Computed values

Ti<sub>2</sub>WPd in P4/mmm, nickel in an interstitial position; r²SCAN; binding energy of one added Ni atom -2.58 eV; volume that one added Ni atom takes up 15.9 Å³; change of the cell's net moment with one Ni atom added 0.00 μB